FeTl₄F₆ (#128) by r2SCAN+U -> convex hull distance ΔE_hull 57 meV atom⁻¹, D_calc 7.45 g/cm^3, ΔH_f (incl. SOC) -1.961 eV atom⁻¹
BaAg2ZnF6 (P21/c) by DFT-r2SCAN -> convex hull distance ΔE_hull 77 meV atom⁻¹, crystal binding energy relative to isolated atoms 3.89 eV atom⁻¹, D_calc 5.73 g/cm^3
AlLuO₃ (#74) by DFT-r2SCAN -> convex hull distance ΔE_hull 57 meV atom⁻¹, crystal binding energy relative to isolated atoms 6.85 eV atom⁻¹, D_calc 8.37 g/cm^3; vs measured: AlLuO3 (perovskite, Pnma): density 8.34 g/cm³ (single crystal)
Rb2LiGaSb2 (Ibam) by r2SCAN+rVV10 -> convex hull distance ΔE_hull 0.0 meV atom⁻¹, crystal binding energy relative to isolated atoms 2.59 eV atom⁻¹, D_calc 4.28 g/cm^3, ΔH_f (incl. SOC) -0.603 eV atom⁻¹
Pt₃CoO₆ (#65) by r2SCAN+U -> convex hull distance ΔE_hull 0.0 meV atom⁻¹, D_calc 11 g/cm^3, ΔH_f (incl. SOC) -0.885 eV atom⁻¹
NiIrF6 (P-31c) by r2SCAN+U -> convex hull distance ΔE_hull 9 meV atom⁻¹, D_calc 6.39 g/cm^3, ΔH_f (incl. SOC) -1.933 eV atom⁻¹
Ni₂MgO₄ (#8) by r2SCAN+U -> convex hull distance ΔE_hull 44 meV atom⁻¹, D_calc 4.92 g/cm^3
PdP₂ (#15) by DFT-r2SCAN -> convex hull distance ΔE_hull 0.0 meV atom⁻¹, crystal binding energy relative to isolated atoms 4.12 eV atom⁻¹, D_calc 5.52 g/cm^3; vs measured: density 5.638 g/cm³ (x-ray)
Co₄Cu₃AgO₁₂ (#204) by r2SCAN+U (remark: One compound that might be among its lowest competing phases, Cu5Co19O32 (structure by analogy, space group R3m, with 56 atoms in its primitive cell), went uncalculated, so the energy above the hull may be too low) -> convex hull distance ΔE_hull 98 meV atom⁻¹
AgYbF₄ (#140) by DFT-r2SCAN -> convex hull distance ΔE_hull 0.0 meV atom⁻¹, crystal binding energy relative to isolated atoms 4.54 eV atom⁻¹, D_calc 7.09 g/cm^3, ΔH_f (incl. SOC) -3.151 eV atom⁻¹
Tm₃HoRb₄Se₈ (#166) by r2SCAN+rVV10 -> convex hull distance ΔE_hull 0.0 meV atom⁻¹, D_calc 5.83 g/cm^3
ReSm₃O₇ (#38) by DFT-r2SCAN (remark: 4f levels left out) -> convex hull distance ΔE_hull 29 meV atom⁻¹, D_calc 8.25 g/cm^3, total mag. moment w/o 4f contribution 0.00 μB per formula unit
Tl₄SiSe₄ (#15) by r2SCAN+rVV10 -> convex hull distance ΔE_hull 0.0 meV atom⁻¹, crystal binding energy relative to isolated atoms 3.31 eV atom⁻¹, D_calc 7.41 g/cm^3, ΔH_f (incl. SOC) -0.475 eV atom⁻¹; vs measured: Tl4SiSe4 (monoclinic): density 7.41 g/cm³ (X-ray density)
MgCr₃S₆O₂₄ (#146) by r2SCAN+U -> convex hull distance ΔE_hull 16 meV atom⁻¹, D_calc 2.95 g/cm^3
Ag₂KAsO₄ (#121) by DFT-r2SCAN -> convex hull distance ΔE_hull 0.0 meV atom⁻¹, crystal binding energy relative to isolated atoms 3.75 eV atom⁻¹, D_calc 5.35 g/cm^3
HfCrAgS₄ (#8) by DFT-r2SCAN -> convex hull distance ΔE_hull 27 meV atom⁻¹, crystal binding energy relative to isolated atoms 4.68 eV atom⁻¹, D_calc 5.46 g/cm^3, ΔH_f (incl. SOC) -1.170 eV atom⁻¹
TlCaGaO4 (Cmcm) by DFT-r2SCAN -> convex hull distance ΔE_hull 42 meV atom⁻¹, crystal binding energy relative to isolated atoms 4.56 eV atom⁻¹, D_calc 6.35 g/cm^3, ΔH_f (incl. SOC) -1.930 eV atom⁻¹
Ta₁₀MgBa₄O₃₀ (#44) by DFT-r2SCAN -> convex hull distance ΔE_hull 18 meV atom⁻¹, crystal binding energy relative to isolated atoms 7.12 eV atom⁻¹, D_calc 7.86 g/cm^3, ΔH_f (incl. SOC) -3.234 eV atom⁻¹
IrCuKBr₆ (#5) by r2SCAN+rVV10 -> convex hull distance ΔE_hull 56 meV atom⁻¹, crystal binding energy relative to isolated atoms 3.09 eV atom⁻¹, D_calc 4.84 g/cm^3, ΔH_f (incl. SOC) -0.698 eV atom⁻¹
Ga₂PdI₈ (#12) by r2SCAN+rVV10 -> convex hull distance ΔE_hull 6 meV atom⁻¹, crystal binding energy relative to isolated atoms 2.48 eV atom⁻¹, D_calc 4.88 g/cm^3, ΔH_f (incl. SOC) -0.451 eV atom⁻¹
Al₂BaTe₂Se₂ (#66) by r2SCAN+rVV10 -> convex hull distance ΔE_hull 25 meV atom⁻¹, crystal binding energy relative to isolated atoms 4.14 eV atom⁻¹, D_calc 4.46 g/cm^3, ΔH_f (incl. SOC) -1.258 eV atom⁻¹
SnBi₂Te₄ (#63) by r2SCAN+rVV10 -> convex hull distance ΔE_hull 69 meV atom⁻¹, crystal binding energy relative to isolated atoms 2.86 eV atom⁻¹, D_calc 7.19 g/cm^3, ΔH_f (incl. SOC) -0.148 eV atom⁻¹; vs measured: SnBi2Te4 (R-3m): formation enthalpy -170.5 kJ/mol (298 K, EMF); SnBi2Te4 (trigonal, R-3m): density 7.49 g/cm³ (calculated from lattice parameters)
LiPdRhO4 (Imma) by DFT-r2SCAN -> convex hull distance ΔE_hull 14 meV atom⁻¹, crystal binding energy relative to isolated atoms 4.32 eV atom⁻¹, D_calc 6.01 g/cm^3
GaNiDy₃S₇ (#173) by DFT-r2SCAN (remark: 4f levels left out) -> convex hull distance ΔE_hull 1 meV atom⁻¹, D_calc 5.75 g/cm^3, total mag. moment w/o 4f contribution 0.00 μB per formula unit
C13H8N2O5 (P-1) by r2SCAN+rVV10 -> convex hull distance ΔE_hull 469 meV atom⁻¹, crystal binding energy relative to isolated atoms 5.20 eV atom⁻¹, D_calc 1.65 g/cm^3
MgTl₃Rb₃Br₈ (#166) by r2SCAN+rVV10 -> convex hull distance ΔE_hull 52 meV atom⁻¹, crystal binding energy relative to isolated atoms 3.03 eV atom⁻¹, D_calc 4.37 g/cm^3, ΔH_f (incl. SOC) -1.443 eV atom⁻¹
SnTiNaCl₆ (#15) by r2SCAN+U+rVV10 -> convex hull distance ΔE_hull 36 meV atom⁻¹, D_calc 2.93 g/cm^3, ΔH_f (incl. SOC) -1.652 eV atom⁻¹
Ca₆N₃H₂I (#164) by DFT-r2SCAN -> convex hull distance ΔE_hull 20 meV atom⁻¹, crystal binding energy relative to isolated atoms 3.81 eV atom⁻¹, D_calc 3.13 g/cm^3, ΔH_f (incl. SOC) -1.070 eV atom⁻¹
In₂SiF₈ (#12) by r2SCAN+rVV10 -> convex hull distance ΔE_hull 82 meV atom⁻¹, crystal binding energy relative to isolated atoms 4.42 eV atom⁻¹, D_calc 4.30 g/cm^3
Te₂S₃Cl (#2) by r2SCAN+rVV10 -> convex hull distance ΔE_hull 32 meV atom⁻¹, crystal binding energy relative to isolated atoms 2.74 eV atom⁻¹, D_calc 3.94 g/cm^3, ΔH_f (incl. SOC) -0.139 eV atom⁻¹
TcTl₂I₄Br₂ (#12) by r2SCAN+rVV10 -> convex hull distance ΔE_hull 0.0 meV atom⁻¹, crystal binding energy relative to isolated atoms 2.82 eV atom⁻¹, D_calc 6.32 g/cm^3, ΔH_f (incl. SOC) -0.537 eV atom⁻¹
BeF₂ (#180) by DFT-r2SCAN -> convex hull distance ΔE_hull 10 meV atom⁻¹, crystal binding energy relative to isolated atoms 5.34 eV atom⁻¹, D_calc 2.15 g/cm^3; vs measured: BeF2 (amorphous, vitreous): density 2 g/cm³; BeF2 (phase not stated): cohesive energy 5.195 eV per atom